Calculated properties

formula  symmetry  functional  bare Drude plasma energy [eV]  minimum principal-axis bare plasma energy ħω_p,min [eV]  lowest-energy plasmon [eV]  threshold photon energy ħω_ib for interband absorption [eV]  α_s (opaque sample) [%]  T_lum (film thickness 10 nm) [%]
Mg2Ir2Ga  P4/mbm  r2SCAN meta-GGA  4.10  2.71  14.35  0.65  49  21